Simulation summary

KCd(CO3)F (space group P-6c2), gap: HSE06 by the Bethe-Salpeter equation (on r2SCAN's bands) → S_1 exciton binding energy (BSE) 0.939 eV, first bright exciton energy above S_1 858 meV, splitting between the lowest singlet and the first non-dark singlet 574 meV, total oscillator strength of the first bright excitonic transition 1.24 per nm³, lowest bright exciton oscillator strength for optimally polarised light 1.9 per nm³, singlet–triplet energy gap ΔE_ST 247.6 meV
potassium molybdenum fluoride KMoF₇ (space group R3), gap: G0W0 by the Bethe-Salpeter equation (on r2SCAN's bands) → S_1 exciton binding energy (BSE) 3.511 eV, first bright exciton energy above S_1 1096 meV, splitting between the lowest singlet and the first non-dark singlet 302 meV, total oscillator strength of the first bright excitonic transition 0.11 per nm³, lowest bright exciton oscillator strength for optimally polarised light 0.2 per nm³, singlet–triplet energy gap ΔE_ST 215.2 meV
Zn3V2O8 (space group Cmce), gap: HSE06 by the Bethe-Salpeter equation (on r2SCAN's bands) → S_1 exciton binding energy (BSE) 0.955 eV, first bright exciton energy above S_1 197 meV, splitting between the lowest singlet and the first non-dark singlet 0.000 meV, total oscillator strength of the first bright excitonic transition 0.58 per nm³, lowest bright exciton oscillator strength for optimally polarised light 1.7 per nm³, singlet–triplet energy gap ΔE_ST 255.8 meV
Na2MoO4 (space group Fd-3m), gap: G0W0 by the Bethe-Salpeter equation (on r2SCAN's bands) → S_1 exciton binding energy (BSE) 2.932 eV, first bright exciton energy above S_1 276 meV, splitting between the lowest singlet and the first non-dark singlet 276 meV, total oscillator strength of the first bright excitonic transition 0.85 per nm³, lowest bright exciton oscillator strength for optimally polarised light 0.9 per nm³, singlet–triplet energy gap ΔE_ST 493.1 meV
LiSi2N3 (space group Cmc21) by the Bethe-Salpeter equation (on r2SCAN's bands) → S_1 exciton binding energy (BSE) 0.759 eV, singlet–triplet energy gap ΔE_ST 233.1 meV, lowest bright exciton oscillator strength for optimally polarised light 0.7 per nm³, total oscillator strength of the first bright excitonic transition 0.23 per nm³
HgCN₂ (space group P2₁/c) by the Bethe-Salpeter equation (on r2SCAN's bands) → S_1 exciton binding energy (BSE) 0.536 eV, singlet–triplet energy gap ΔE_ST 169.5 meV, splitting between the lowest singlet and the first non-dark singlet 134 meV
sodium nitride NaN₃ (space group C2/m), gap: G0W0 by the Bethe-Salpeter equation (on r2SCAN's bands) → S_1 exciton binding energy (BSE) 3.907 eV, first bright exciton energy above S_1 2800 meV, splitting between the lowest singlet and the first non-dark singlet 469 meV, total oscillator strength of the first bright excitonic transition 0.19 per nm³, lowest bright exciton oscillator strength for optimally polarised light 0.6 per nm³, singlet–triplet energy gap ΔE_ST 1062.1 meV